At the PET-OMAD-S (machine-learned potential) level, Y3MgTl2 in P-3m1 shows an average linear thermal expansion coefficient at 300 K of 15.43 ×10⁻⁶ K⁻¹, a Gruneisen gamma at 300 K of 1.655, an isobaric heat capacity Cp at T = 300 K of 148.62 J/(mol K) and an entropy at 298.15 K of 263.40 J/(mol K).